First-principles data

compound  symmetry  functional  result
Fe5Ir4  I4/mmm  DFT-PBEsol  unit cell volume (18 atoms) 220.3 Å³; volume per atom 12.24 Å³
AgCu3Br4  P-43m  MS0  cell volume (Z = 1) 195.0 Å³
Sb8Te3  R-3m  r²SCAN+rVV10  cell volume V (hexagonal axes, 33 atoms) 1042 Å³; volume per atom 31.59 Å³
K2MgZrSe3S  Pm  DFT-PBEsol  volume of the conventional unit cell (8 atoms) 198.6 Å³
ThOHCl  R-3m  rVV10  unit-cell volume (hexagonal axes) 409.2 Å³; number of formula units Z 6
AlAuMg4  I422  DFT-PBEsol  unit cell volume (12 atoms) 241.5 Å³
ZrSiO4  P21/m  MACE-MPA-0 (machine-learned potential)  volume of the unit cell (12 atoms) 132.8 Å³
Ga5NiLu3  P-62m  DFT-r2SCAN  unit-cell volume 161.5 Å³; number of atoms in the cell 9; volume per atom 17.94 Å³
NdPb5Sb4  R-3m  r²SCAN+rVV10  unit cell volume (hexagonal axes, 30 atoms) 979.8 Å³
Ti3Hf2C5  R-3m  DFT-PBE  unit-cell volume (hexagonal axes) 334.7 Å³; number of formula units Z 3
Mo4AsP7  P1  DFT-PBEsol  cell volume V 176.1 Å³; number of formula units Z 1
ScC2O4N2H4F  P4/n  DFT-HSE06  cell volume V 650.2 Å³; number of formula units Z 4